DFT results

SnGeSi in Cm, #8 was studied in DFT-PBEsol, where its cell volume equals 303.9 Å³ and its number of atoms in the cell equals 12. Within DFT-PBEsol, LaTaO4 in P2/c, #13 is found to have a cell volume V (Z = 2) of 162.7 Å³. MnAu4Mg3 in I4/mmm, #139 was studied in SevenNet-l3i5 (machine-learned potential), where its conventional cell volume (16 atoms) equals 286.1 Å³ and its volume per atom equals 17.88 Å³. β-Cu2As2O7 was studied in DFT-PBE, where its unit cell volume equals 293.4 Å³, its number of atoms in the cell equals 22 and its volume per atom equals 13.34 Å³. BaB4O7 in Pmn2_1, #31 was studied in DFT (r2SCAN), where its unit cell volume equals 212.9 Å³ and its number of atoms in the cell equals 24. Within DFT (r2SCAN), Y2Zn2Ge3 in Cmcm is found to have a cell volume V of 558.0 Å³ and a number of atoms in the cell of 28. Within DFT (r2SCAN), Cu2MgSiO4 in Pmn21 is found to have a cell volume (16 atoms) of 178.9 Å³ and a volume per atom of 11.18 Å³. LaAg2 in P6/mmm, #191 was studied in AM05, where its unit cell volume (Z = 1) equals 70.32 Å³ and its volume per atom equals 23.44 Å³.